DFT results

pure-silica zeolite A (SiO$_{2}$) by r²SCAN → ⟨q$_{Bader}$⟩(Si) 3.37 e, ⟨q$_{Bader}$⟩(O) -1.68 e